Simulation summary

| Compound | Symmetry | Functional | Result | expt. |
|---|---|---|---|---|
| GaS5ScSr2 | Cmc21 | r²SCAN | refractive index n_a (E ∥ a) 2.386; index of refraction for b-polarized light 2.284; refractive index n_c (E ∥ c) 2.277 | - |
| CdMg2S5Zn2 | I-4m2 | r²SCAN | n (E ⊥ c) 2.173; refractive index n_c (E ∥ c) 2.155 | - |
| chalcopyrite BeN2Sn | - | r²SCAN | n (E ⊥ c) 2.489; refractive index n_c (E ∥ c) 2.444 | - |
| orthorhombic MgN2Si | Pna21 | r²SCAN | refractive index n_a (E ∥ a) 2.020; index of refraction for b-polarized light 2.004; refractive index n_c (E ∥ c) 2.033 | - |
| N6Zn | C2 | r²SCAN | refractive index with the optical electric field at polar angle 88° from the z-axis and azimuthal angle 0° from the x-axis 1.514; index of refraction for b-polarized light 1.668; refractive index with the optical electric field at polar angle 2° from the z-axis and azimuthal angle 180° from the x-axis 1.923 | - |
| β-Ag2HgI4 | - | r2SCAN and r2SCAN+rVV10 | n (E ⊥ c) 2.290; refractive index n_c (E ∥ c) 2.284 | - |
| Mg2O3Zn | Cc | r²SCAN | refractive index with the optical electric field at polar angle 67° from the z-axis and azimuthal angle 0° from the x-axis 1.790; index of refraction for b-polarized light 1.790; refractive index with the optical electric field at polar angle 23° from the z-axis and azimuthal angle 180° from the x-axis 1.798 | - |
| N4WZn3 | I-42m | r²SCAN | n (E ⊥ c) 2.538; refractive index n_c (E ∥ c) 2.552 | - |
| dehydrated K-natrolite (Al2K2O10Si3) | - | r²SCAN | refractive index n_a (E ∥ a) 1.507; index of refraction for b-polarized light 1.512; refractive index n_c (E ∥ c) 1.522 | - |
| Ge2SeS3 | Cm | r²SCAN | refractive index with the optical electric field at polar angle 57° from the z-axis and azimuthal angle 180° from the x-axis 1.952; refractive index with the optical electric field at polar angle 33° from the z-axis and azimuthal angle 0° from the x-axis 2.073; index of refraction for b-polarized light 2.485 | - |
| CdMgSSe | P3m1 | r²SCAN | n (E ⊥ c) 2.216; refractive index n_c (E ∥ c) 2.203 | - |
| AsBaLi | P-6m2 | r²SCAN | n (E ⊥ c) 2.706; refractive index n_c (E ∥ c) 3.104 | - |
| B2O6RbSb | Pmn21 | r²SCAN | refractive index n_a (E ∥ a) 1.683; index of refraction for b-polarized light 1.627; refractive index n_c (E ∥ c) 1.693 | - |
| AgMg2GaTe4 | I-42m | r²SCAN | n (E ⊥ c) 2.616; refractive index n_c (E ∥ c) 2.563 | - |
| BaHf2O6Sr | I-42m | r²SCAN | n (E ⊥ c) 2.047; refractive index n_c (E ∥ c) 2.065 | - |
| LiAsF6·3H2O | P63mc | r²SCAN | n (E ⊥ c) 1.427; refractive index n_c (E ∥ c) 1.403 | - |
| LiN2P | I-42d | r²SCAN | n (E ⊥ c) 1.982; refractive index n_c (E ∥ c) 2.028 | - |
| KNO3 | R3m | r²SCAN | n (E ⊥ c) 1.537; refractive index n_c (E ∥ c) 1.337 | KNO3 (Pnma): refractive index 1.335 (at 589 nm, lower of two listed indices) |
| Se5Te | C2 | r²SCAN | index of refraction for b-polarized light 3.296; refractive index with the optical electric field at polar angle 81° from the z-axis and azimuthal angle 180° from the x-axis 3.309; refractive index with the optical electric field at polar angle 9° from the z-axis and azimuthal angle 0° from the x-axis 4.095 | - |
| InLa5S8 | I-4 | r²SCAN | n (E ⊥ c) 2.885; refractive index n_c (E ∥ c) 2.843 | - |
| Cu2S2Se2SiZn | C2 | r²SCAN | refractive index with the optical electric field at polar angle 36° from the z-axis and azimuthal angle 180° from the x-axis 2.701; index of refraction for b-polarized light 2.704; refractive index with the optical electric field at polar angle 54° from the z-axis and azimuthal angle 0° from the x-axis 2.795 | - |
| SrNbO2N | Ima2 | r²SCAN | refractive index n_a (E ∥ a) 3.404; index of refraction for b-polarized light 2.720; refractive index n_c (E ∥ c) 2.368 | - |
| Cl3La3O7Si2 | P21 | r²SCAN | index of refraction for b-polarized light 1.881; refractive index with the optical electric field at polar angle 10° from the z-axis and azimuthal angle 180° from the x-axis 1.894; refractive index with the optical electric field at polar angle 80° from the z-axis and azimuthal angle 0° from the x-axis 1.912 | - |
| BF6InSr | P1 | r²SCAN | refractive index with the optical electric field at polar angle 26° from the z-axis and azimuthal angle −96° from the x-axis 1.520; refractive index with the optical electric field at polar angle 66° from the z-axis and azimuthal angle 59° from the x-axis 1.534; refractive index with the optical electric field at polar angle 80° from the z-axis and azimuthal angle 153° from the x-axis 1.569 | - |